When trigonal LiSrH$_3$ (strontium lithium hydride) (P-3m1) is calculated with DFT (r2SCAN), the cell volume V (40 atoms) is 438.0 Å³.